NaIrPbH6 [P3m1] was studied in DFT (r2SCAN), where its formation energy equals -0.17 eV/atom.
Within DFT (r2SCAN), K4Mg4H3F9 [Pm-3n] is found to have a formation energy of -2.76 eV/atom.
Within DFT (PBE), In2AlGa5N2As6 [Cm] is found to have a formation energy of -0.24 eV/atom.
Within DFT (r2SCAN), HfTaWN3 [Imm2] (remark: doubtful: it includes the strain energy of another functional's geometry) is found to have a formation energy of -0.97 eV/atom.
NdZnSbO [P4/nmm] was studied in DFT (r2SCAN), where its formation energy equals -1.86 eV/atom.
Ta3Ti [Cmmm] was studied in MACE-MPA-0 (machine-learned potential), where its formation energy equals 0.03 eV/atom.
Within DFT (PBEsol), Nb3AsP2 [Imm2] (remark: doubtful: it includes the strain energy of another functional's geometry) is found to have a formation energy of -0.98 eV/atom.
Cs2NaPbBr2Cl4 [I4/mmm] was studied in DFT (r2SCAN), where its formation energy equals -1.69 eV/atom.
Within DFT (PBEsol), GaB2N2P [P3m1] is found to have a formation energy of -0.46 eV/atom.
Within DFT (r2SCAN), ScMnCo2 [P4/mmm] is found to have a formation energy of -0.14 eV/atom.
Within DFT (r2SCAN), Li5NiCuSi2 [P3m1] is found to have a formation energy of -0.24 eV/atom.
HfSnSe4 [I-4] was studied in DFT (LDA), where its formation energy equals -0.54 eV/atom.
Within DFT (PBE), GaHfTaO6 [Cc] is found to have a formation energy of -2.73 eV/atom.
When ZrN (Fm-3m) is measured, the formation enthalpy is -365.3 kJ/mol (fcc metal lattice, 298 K). rock-salt ZrN [Fm-3m] was studied in PET-MAD-S 1.6 (machine-learned potential), where its formation energy equals -1.98 eV/atom.
Within r2SCAN+rVV10, LiTaOCl4 [C2/c] is found to have a formation energy of -2.06 eV/atom.
Within r2SCAN+rVV10, lithium thiophosphate [I-42m] is found to have a formation energy of -1.07 eV/atom.
LiCaLaP2 [Cmc21] was studied in DFT (r2SCAN), where its formation energy equals -1.38 eV/atom.
LiMg2P2 [I4/mmm] was studied in MACE-MPA-0 (machine-learned potential), where its formation energy equals -0.42 eV/atom.
Zn2GaSbO6 [R3] was studied in hybrid DFT (HSE06), where its formation energy equals -1.57 eV/atom.
LiCaMg3Ge3 [Pmm2] was studied in DFT (r2SCAN), where its formation energy equals -0.44 eV/atom.
Within DFT (PBE), Cs3MnBr5 [I4/mcm] is found to have a formation energy of -1.51 eV/atom.
Within DFT (r2SCAN), Li2CuIn [F-43m] is found to have a formation energy of -0.24 eV/atom.
WZrC2 [P3m1] was studied in DFT (PBE) (remark: doubtful: it includes the strain energy of another functional's geometry), where its formation energy equals -0.05 eV/atom.
Within r2SCAN+rVV10, Rb2IrInH6 [Fm-3m] is found to have a formation energy of -0.28 eV/atom.
ScMnCo2Si2 [P21/m] was studied in DFT (r2SCAN), where its formation energy equals -0.60 eV/atom.
In2Ga2AlN5 [I-4m2] was studied in DFT (PBE), where its formation energy equals -0.39 eV/atom.
Within DFT (r2SCAN), La9Rh2Si2P7 [I4/mmm] is found to have a formation energy of -1.58 eV/atom.
Within DFT (r2SCAN), RhIrZn2 [R-3m] is found to have a formation energy of -0.26 eV/atom.
Within DFT (r2SCAN), LiGdScAl [F-43m] is found to have a formation energy of -0.22 eV/atom.
Fe3Ir3Ga2 [P4/nmm] was studied in DFT (r2SCAN), where its formation energy equals -0.32 eV/atom.
Within DFT (r2SCAN), Tc5ZnGa3Si6 [Cm] is found to have a formation energy of -0.48 eV/atom.
Within DFT (r2SCAN), BiUTe [P4/nmm] is found to have a formation energy of -0.85 eV/atom.